{"formula": "ε-Ag2V4O11", "xc": "r2SCAN with spin–orbit coupling", "remark": "The undoped crystal's own electrons and holes change the coefficient by 10 μV/K or more up to 10¹⁸ per cm³ at 600 K and up to 10²⁰ at 900 K, and the second set's often at heavier doping and lower temperature too. Those values, of which some even have their sign reversed, hang on the gap, and on giving electrons and holes the same relaxation time. r2SCAN usually makes a gap too narrow. HSE06 gives these bands a gap of 1.87 eV", "thermoelectric power of the undoped crystal along its lowest-resistivity direction at 600 K [uV/K]": -449, "thermoelectric power of the undoped crystal along its lowest-resistivity direction at 900 K [uV/K]": -364, "600 K undoped thermopower along the axis of second-highest σ [uV/K]": 668, "900 K undoped thermopower along the axis of second-highest σ [uV/K]": 481, "zero-doping Seebeck coefficient at 600 K in the third most conductive principal direction [uV/K]": -545, "zero-doping Seebeck coefficient at 900 K in the third most conductive principal direction [uV/K]": -316}
{"formula": "Ba2SrSiO5", "sg": "I4/mcm", "xc": "r2SCAN+D3(BJ)", "remark": "doubtful", "mh* (harmonic average over directions) [m_e]": 1.164}
{"formula": "Si", "sg": "C2/m", "xc": "r2SCAN meta-GGA", "effective mass of electrons along the crystallographic b axis [m_e]": 0.14, "effective electron mass at 2° to the a direction [m_e]": 0.54, "electron mass 2° off the ab-plane normal [m_e]": 2.3, "measured": "Si (phase not stated): electron mass = 0.19 m_e (smallest effective mass)"}
{"formula": "NaBa3Ir2O9", "sg": "P63/mmc", "xc": "r2SCAN meta-GGA", "dE_g/dP [meV/GPa]": 7.0, "calculated slope of Eg versus the natural logarithm of volume [eV]": -0.64, "calculated rate of change of the minimum vertical gap with the natural logarithm of volume [eV]": -0.92, "d(log moment)/d(log volume)": 0.19, "K [GPa]": 91.1}
{"formula": "NbSe3", "sg": "P21/m", "xc": "r2SCAN+rVV10", "volume-normalized absorption cross section of a small nanosphere in water (400–700 nm) [μm²/μm³]": 11, "volume-normalized absorption cross section of a small nanosphere in water (700–1350 nm) [μm²/μm³]": 5.4}
{"formula": "LaOBr", "sg": "P4/nmm", "xc": "r2SCAN meta-GGA", "highest longitudinal-optic (LO) polar mode frequency [cm⁻¹]": 528}
{"formula": "CoPO4·H2O", "sg": "C2/c", "xc": "r2SCAN+U", "effective electron mass at 10° to the a direction [m_e]": 9.7, "effective mass of electrons along the crystallographic b axis [m_e]": 19}
{"formula": "Cu2HgGeSe2S2", "sg": "C2", "case": "n-type conduction", "xc": "r2SCAN with spin–orbit coupling", "remark": "The undoped crystal's own electrons and holes change the coefficient by 10 μV/K or more up to 10¹⁸ per cm³ at 300 K, up to 10¹⁹ at 600 K and up to 10¹⁹ at 900 K, and the second set's often at heavier doping and lower temperature too. Those values hang on the gap, and on giving electrons and holes the same relaxation time. r2SCAN usually makes a gap too narrow. HSE06 gives these bands a gap of 0.74 eV", "absolute Seebeck coefficient S(T = 300 K) at doping level N = 1e+18 cm⁻³ [uV/K]": -110, "absolute Seebeck coefficient S(T = 300 K) at doping level N = 1e+19 cm⁻³ [uV/K]": -55, "absolute Seebeck coefficient S(T = 300 K) at doping level N = 1e+20 cm⁻³ [uV/K]": -48}